crystal; space group; method; remark; result
WLi2O4-I; -; DFT-PBEsol; -; unit cell volume (hexagonal axes, 126 atoms) 1712 Å³
Be5Se3S2; Cmc21; DFT-HSE06; -; "unit cell volume 1272 Å³; number of atoms in the cell 80"
BeB2CN4; P-6; DFT-HSE06; -; unit cell volume (24 atoms) 270.5 Å³
ordered CsCd0.5Hg0.5Cl3; Fm-3m; WC; -; unit cell volume (40 atoms) 1157 Å³
ordered HfS1.5Se0.5; P-3m1; HSE06+D3(BJ); -; "unit cell volume 262.9 Å³; number of atoms in the cell 12; volume per atom 21.91 Å³"
MgSeO3; Pnma; r2SCAN+rVV10; -; unit cell volume (20 atoms) 224.4 Å³
GaAuCa2; P4/mmm; PET-OMat-S (machine-learned potential); -; "unit cell volume 97.81 Å³; number of atoms in the cell 4"
Ba2AgSb2; C2/m; r2SCAN+rVV10; -; unit cell volume (Z = 4) 691.8 Å³
CoNi2CaO6; C2/m; DFT-r2SCAN; -; "unit cell volume 447.2 Å³; number of formula units Z 4"
NbTaRb2S6; Imm2; SCAN+rVV10; doubtful: the cells may differ in a second way, such as a distortion that only some of them made, so their differences needn't come from the stated change; "unit cell volume 530.5 Å³; number of formula units Z 2"
Al13Ti7; Pmmm; DFT-r2SCAN; -; unit cell volume (60 atoms) 945.0 Å³
Co2NbSb; Fm-3m; MACE-MPA-0 (machine-learned potential); -; "unit cell volume 234.8 Å³; number of atoms in the cell 16; volume per atom 14.67 Å³"
Pt2SSe3; P2_1/m; GFN1-xTB (tight binding); doubtful: it relaxed to a cell whose proportions differ from the given one's by over 8%; "unit cell volume 230.6 Å³; number of formula units Z 2"
CuO; P4_2/mmc; vdW-DF; -; "unit cell volume (Z = 2) 47.39 Å³; volume per atom 11.85 Å³"
Na2AuInAs2; P21/m; r2SCAN+rVV10; -; "unit cell volume 267.4 Å³; number of formula units Z 2"
Zr4HfWN6; C2/m; DFT-r2SCAN; -; "unit cell volume 321.7 Å³; number of formula units Z 2"